Calculated properties

* Ba2MgAg in Cmcm: DFT (r2SCAN) interband contribution to ε2 at 0.5 eV 60, interband contribution to ε2 at 0.75 eV 42, interband contribution to ε2 at 1 eV 27, interband contribution to ε2 at 1.25 eV 21, interband contribution to ε2 at 1.5 eV 17, interband contribution to ε2 at 2 eV 13
* LaPtSn3 in Cmmm: DFT (r2SCAN) interband contribution to ε2 at 0.5 eV 27, interband contribution to ε2 at 0.75 eV 32, interband contribution to ε2 at 1 eV 27, interband contribution to ε2 at 1.25 eV 28, interband contribution to ε2 at 1.5 eV 24, interband contribution to ε2 at 2 eV 21
* CoNiCuGe in F-43m: DFT (r2SCAN) interband contribution to ε2 at 0.5 eV 25, interband contribution to ε2 at 0.75 eV 23, interband contribution to ε2 at 1 eV 30, interband contribution to ε2 at 1.25 eV 34, interband contribution to ε2 at 1.5 eV 29, interband contribution to ε2 at 2 eV 14
* Sr4Au5Ge2 in P2/m: DFT (r2SCAN) interband contribution to ε2 at 0.5 eV 42, interband contribution to ε2 at 0.75 eV 29, interband contribution to ε2 at 1 eV 30, interband contribution to ε2 at 1.25 eV 28, interband contribution to ε2 at 1.5 eV 25, interband contribution to ε2 at 2 eV 9.8
* Ti3Ru4Al in R-3m: DFT (r2SCAN) interband contribution to ε2 at 0.5 eV 48, interband contribution to ε2 at 0.75 eV 14, interband contribution to ε2 at 1 eV 5.5, interband contribution to ε2 at 1.25 eV 5.2, interband contribution to ε2 at 1.5 eV 16, interband contribution to ε2 at 2 eV 34
* Y2Fe in I4/mmm: r2SCAN+rVV10 interband contribution to ε2 at 0.5 eV 41, interband contribution to ε2 at 0.75 eV 29, interband contribution to ε2 at 1 eV 33, interband contribution to ε2 at 1.25 eV 29, interband contribution to ε2 at 1.5 eV 24, interband contribution to ε2 at 2 eV 16
* MgCo2IrC in P4/mmm: DFT (r2SCAN) interband contribution to ε2 at 0.5 eV 9.1, interband contribution to ε2 at 0.75 eV 17, interband contribution to ε2 at 1 eV 29, interband contribution to ε2 at 1.25 eV 31, interband contribution to ε2 at 1.5 eV 30, interband contribution to ε2 at 2 eV 24
* Ti10CuSb5 in I422: DFT (r2SCAN) interband contribution to ε2 at 0.5 eV 70, interband contribution to ε2 at 0.75 eV 48, interband contribution to ε2 at 1 eV 35, interband contribution to ε2 at 1.25 eV 28, interband contribution to ε2 at 1.5 eV 21, interband contribution to ε2 at 2 eV 13